Computed values

tetragonal NaGaTe2 (No. 115); GGA-PBEsol; unit cell volume (4 atoms): 135.1 Å³
TiSi7C8 (P3m1); DFT-LDA; unit cell volume: 167.7 Å³; number of atoms in the cell: 16
ZnTe (P63mc); r²SCAN; unit cell volume (Z = 10): 571.5 Å³
tetragonal Nb (No. 139); DFT-LDA; volume of the conventional unit cell: 34.72 Å³; number of atoms in the cell: 2
rhombohedral Mg4Cd3O7 (No. 166); r²SCAN; unit cell volume (hexagonal axes, 42 atoms): 458.0 Å³
tetragonal Ba8Bi4H2O (No. 139); r²SCAN+rVV10; cell volume: 1044 Å³; number of atoms in the cell: 30
rhombohedral MnAl2SnO6 (No. 146); rigid-ion Morse (force field); unit cell volume (hexagonal axes): 300.6 Å³; number of atoms in the cell: 30
Na2Si2O5 (I41); r²SCAN; cell volume (72 atoms): 984.2 Å³
SrGa3 (R-3m); r²SCAN; unit cell volume (hexagonal axes, 12 atoms): 282.4 Å³
Cs4BaSrCd2As4 (I-42m); HSE; cell volume V (24 atoms): 895.2 Å³
CaIn2 (R-3m); WC; unit cell volume (hexagonal axes): 257.1 Å³; number of formula units Z: 3; volume per atom: 28.56 Å³
monoclinic Ge4SeTe3 (No. 12); GGA-PBEsol; unit cell volume: 392.2 Å³; number of formula units Z: 2; volume per atom: 24.51 Å³
LiInSe2 (P-4m2); GGA-PBEsol; unit cell volume: 102.9 Å³; number of atoms in the cell: 4
SrGeTeO6 (P312); r²SCAN; unit cell volume: 121.6 Å³; number of atoms in the cell: 9; volume per atom: 13.51 Å³
tetragonal Ca2MnSeO6 (No. 87); GGA-PBEsol (remark: not the ground state); volume of the unit cell: 219.6 Å³; number of formula units Z: 2
cubic ZrRu7 (No. 225); OFR2; conventional cell volume: 454.1 Å³; number of formula units Z: 4
rhombohedral CuAlP2Se6 (No. 146); r²SCAN+D4; cell volume (hexagonal axes): 694.8 Å³; number of atoms in the cell: 30; volume per atom: 23.16 Å³
CuSnBi (P63mc); WC; unit cell volume: 143.8 Å³; number of atoms in the cell: 6; volume per atom: 23.96 Å³
monoclinic Pb7CdSn8Te16 (No. 8); HSEsol; conventional cell volume (Z = 2): 2032 Å³
trigonal TaSn4S7Se3 (No. 156); rev-vdW-DF2; unit-cell volume: 347.2 Å³; number of atoms in the cell: 15
rhombohedral Ni3In2PBr (No. 160); PET-OMat-S (machine-learned potential); volume of the conventional unit cell (hexagonal axes, Z = 3): 360.9 Å³; volume per atom: 17.19 Å³
hexagonal Mg3IrGa3Ge2 (No. 189); MACE-MPA-0 (machine-learned potential); conventional cell volume (9 atoms): 163.1 Å³; volume per atom: 18.12 Å³
ZrGeSi2O8 (C2/m); PET-OMAD-S (machine-learned potential); volume of the conventional unit cell: 225.8 Å³; number of atoms in the cell: 24
Na2Ra (P63/mmc); r²SCAN; volume of the conventional unit cell (12 atoms): 597.4 Å³